DFT results

At the r2SCAN level, Cu₂YKO₄ (P4/mmm, No. 123) shows an electron DOS mass mde of 2.3 m₀, a conduction band effective density of states Nc at 300 K of 8.5e+19 per cm³, a spacing of the two lowest conduction bands in the spin channel of the CBM of 0.00 eV, a hole mass of 0.49 m₀, a hole density-of-states effective mass of 4.1 m₀ and a 300 K effective density of valence-band states NV of 2.1e+20 per cm³.
At the r2SCAN + SOC level, ErAgGe (P-62m) (remark: The undoped crystal's own electrons and holes change the coefficient by 10 μV/K or more up to 10²⁰ per cm³ at 300 K, up to 10²¹ at 600 K and up to 10²¹ at 900 K, and the second set's often at heavier doping and lower temperature too. Those values, of which some even have their sign reversed, hang on the overlap, and on giving electrons and holes the same relaxation time. r2SCAN can close a real gap. In the DFT code and without spin-orbit coupling, HSE06 gives these bands no gap) shows a S (undoped, τ ∝ 1/DOS, 300 K) of -19 μV K⁻¹, a S (undoped, τ ∝ 1/DOS, 600 K) of -20 μV K⁻¹ and a S (undoped, τ ∝ 1/DOS, 900 K) of -14 μV K⁻¹.
According to HSE06, SnGaCuSe₄ (I4̄, No. 82) ((001) plane strained biaxially by -2%) has a calculated smallest direct gap of 1.503 eV, an energy relative to the unstrained structure of 3.602 meV/atom and a mean biaxial stress (tension positive) of -1.087 GPa.
According to the study of adsorption in BEEF-vdW (on RPBE's structures), a (010) slab of Pd₅Ti (Cmmm, No. 65) has a BEEF-vdW ensemble uncertainty in the H adsorption energy of 0.14 eV, a BEEF-vdW uncertainty in the adsorption energy of CO of 0.24 eV and a σ_BEEF-vdW(ΔE_ads(H) − ΔE_ads(CO)) of 0.13 eV.
According to LDA, Cu₃Ir (Pm3̄m, No. 221) has a lowest zone-center optical phonon frequency (negative if imaginary) of 152.8 cm-1.
At the r2SCAN+rVV10 level, TeSe₅ (C2, No. 5) (calculated at 300 K) shows a median phonon group velocity (heat-carrying modes, κ_max direction) of 1.5 km/s and a median phonon scattering time for heat-carrying modes in the direction of best heat conduction of 8.6 ps.
At the r2SCAN+rVV10 level, C₂₁H₁₅FO₂S (P2₁, No. 4) shows a nearest-neighbour C–H distance of 1.08 Å, a nearest-neighbour C–F distance of 1.35 Å, a shortest C–C distance of 1.37 Å, a nearest-neighbour C–O distance of 1.37 Å and a nearest-neighbour O–S distance of 1.50 Å.
According to r2SCAN, GdSrO₄ (Cm, No. 8) (remark: doubtful: the cells may be in different spin or electronic states, so their differences needn't come from the stated change) has a lowest zone-center optical phonon frequency (negative if imaginary) of 99.90 cm-1.
At the r2SCAN level, Bi₂VSc₆ (P6̄2m, No. 189) shows a mean imaginary part of the interband dielectric function from 800 to 2500 nm of 23.
At the r2SCAN level, Zn₆HgCdTe₈ (Cm, No. 8) ([010] axis strained uniaxially by -1.5%) shows an a-axis lattice constant of 30.09 Å, a b lattice parameter of 4.320 Å, a unit-cell edge length c of 7.633 Å, a density ρ of 5.972 g/cm³, an avg. NN distance rNN of 2.668 Å and a smallest first-neighbour distance of cadmium of 2.775 Å.
According to r2SCAN+U shifted to the HSE06 gap, MnPO₄ (manganese(III) phosphate) (C2/c, No. 15) has an index of refraction at 589 nm along a principal axis tilted 39° from a of 1.82, a principal refractive index at 589 nm (axis inclined 45° to c) of 2.07 and a refractive index at 589 nm for light polarized along b of 2.07. Experiment gives MnPO4 (purpurite, Pnma) a refractive index of 1.92 (single crystal, at 589 nm, greatest principal value).
At the linear response in r2SCAN level, Sc₅O₄ (P3̄m1, No. 164) shows an electron-phonon coupling constant λ of 0.84.
According to optB86b-vdW, In2AlP2As (P-3m1) has an average volume per atom of 20 Å³ per atom.
According to HSE06 + SOC, holes in HgCu₂SiTe₃S (Cm, No. 8) has a thermoelectric power at 300 K and a carrier density of 1e+18 cm⁻³ of 367 μV K⁻¹, a thermoelectric power at 300 K and a carrier density of 1e+19 cm⁻³ of 186 μV K⁻¹, a thermoelectric power at 300 K and a carrier density of 1e+20 cm⁻³ of 72 μV K⁻¹ and a thermoelectric power at 300 K and a carrier density of 1e+21 cm⁻³ of 42 μV K⁻¹.
At the r2SCAN level, a S interstitial defect in Hf₁₁N₁₂ (P1̄, No. 2) shows an Eb of one added S atom of -3.64 eV, a volume change on inserting one S atom of 12.5 Å3 and a net spin moment change of the simulation cell after inserting one sulfur atom of 0.00 μ_B.
According to r2SCAN+rVV10 with HSE06 band edges, S on Sb's site in GeSb4S7 (P21/m) (site 2e at 0.84 0.25 0.03, in the growth that favours it most) has a formation energy with the Fermi level at midgap of 1.95 eV.